First-principles data

Within r2SCAN+rVV10, ZnAl2Te4 in I-42m is found to have a total spin moment per formula unit of 0.00 μB.
the Mn-Ru compound Mn$_3$Ru in Fm-3m was studied in DFT-r2SCAN, where its total spin moment per formula unit equals 4.22 μB.